Simulation summary

We ran derived from AMSET without the carriers' screening of phonons (r2SCAN's bands fitted to HSE06's, with spin-orbit coupling), and from the phonons' Boltzmann equation (r2SCAN) on MgNb2O6 (space group Pbcn, no. 60) and found that its peak figure of merit with electrons at 900 K for the lattice scaled from 300 K is 0.0329.

When MgZnTeSe (space group P3m1, no. 156) (temperature: 900, bands: hse06, carriers: electrons, doping: 19) is calculated with derived from AMSET without the carriers' screening of phonons (r2SCAN's bands fitted to HSE06's, with spin-orbit coupling), and from the phonons' Boltzmann equation (r2SCAN), the peak figure of merit with electrons at 900 K for the lattice scaled from 300 K is 0.125.

When PbSn3Se4 (space group P2_1/m, no. 11) is calculated with derived from AMSET without the carriers' screening of phonons (r2SCAN's bands fitted to HSE06's, with spin-orbit coupling), and from the phonons' Boltzmann equation (r2SCAN+rVV10), the peak figure of merit with electrons at 900 K for the lattice scaled from 300 K is 1.69.